DFT results

O4SiZr (I41/amd), P-vacancy pair (P_Si–V_Si) by HSE (remark: P_Si–v_Si can rearrange into a lower defect; v_Si can rearrange into a lower defect) -> association energy for E_F at midgap (positive = bound) 1.07 eV
ZrNi2Si2 on Cd2SeTe(001) by r²SCAN -> interfacial energy σ 1.07 J m⁻²
Rb2NaMnO4 (P21/m), at 300 K by r2SCAN+U -> intragranular κ_lat along the a axis (grain size 100 nm) 0.67 W/(m·K), κ_L ∥ b (within one 100 nm grain) 0.72 W/(m·K), c-axis lattice thermal conductivity of a single 100 nm grain 0.63 W/(m·K)
BaF10Se2 (C2/c) by r2SCAN+rVV10 -> second-order elastic constant C11 37.5 GPa, second-order elastic constant C12 17.8 GPa, second-order elastic constant C13 20.8 GPa, second-order elastic constant C22 70.8 GPa, second-order elastic constant C23 26.6 GPa, second-order elastic constant C33 44.2 GPa
cubic CsF3Mn by r2SCAN+U -> enthalpy of formation -3.02 eV/atom
O8Os3Re (Immm) by r²SCAN -> magnetization M 0.08 μB per atom
IrIn6 (P4/mmm), -3% biaxial strain in the (110) plane by GGA-PBEsol -> atomic volume 23.0 Å^3/atom
Ni3O7Rb2 (P-1) by r2SCAN+U+rVV10 -> bulk modulus B 86 GPa